DFT results

We ran Boltzmann equation in PET-MAD, on a structure that the potential relaxed and DFT didn't on AgGa$_{2}$AsSe$_{2}$ (I$\bar{4}$m2) (temperature: 300) and found that its average κ$_{L}$ at 300 K (MLIP, BTE) is 2.12 W/mK, its largest eigenvalue of the κ$_{l}$ tensor at 300 K (MLIP + BTE) is 2.60 W/mK, its MLIP-BTE phonon thermal conductivity at 300 K, minimised over all directions is 1.16 W/mK, its κ$_{L}$ anisotropy (max/min) at 300 K from the phonon BTE with an ML potential is 2.25, its orientation-averaged phonon thermal conductivity at 300 K excluding phonon-isotope scattering (BTE with MLIP force constants) is 2.14 W/mK and its MLIP-predicted mean relative line width of the phonon modes at 300 K from the Peierls-Boltzmann equation is 3.01 %.
When ZnGeN2 (Pmc21) (temperature: 300) is calculated with Boltzmann equation in PET-MAD, on a structure that the potential relaxed and DFT didn't, the average κ$_{L}$ at 300 K (MLIP, BTE) is 75.52 W/mK, the largest eigenvalue of the κ$_{l}$ tensor at 300 K (MLIP + BTE) is 83.32 W/mK, the MLIP-BTE phonon thermal conductivity at 300 K, minimised over all directions is 66.94 W/mK, the κ$_{L}$ anisotropy (max/min) at 300 K from the phonon BTE with an ML potential is 1.24, the orientation-averaged phonon thermal conductivity at 300 K excluding phonon-isotope scattering (BTE with MLIP force constants) is 84.65 W/mK and the MLIP-predicted mean relative line width of the phonon modes at 300 K from the Peierls-Boltzmann equation is 0.58 %.